- Sr2YFe2AlO7 [Ima2]: r²SCAN+U DOS effective mass m_d* of the conduction band 0.68 m_0, conduction band effective density of states N_c at 300 K 1.4e+19 per cm³, E(next same-spin CB) − E(lowest CB) 0.77 eV, hole eff. mass 4.6 m_0, hole DOS effective mass 3.5 m_0, effective density of states at the valence band edge at 300 K 1.6e+20 per cm³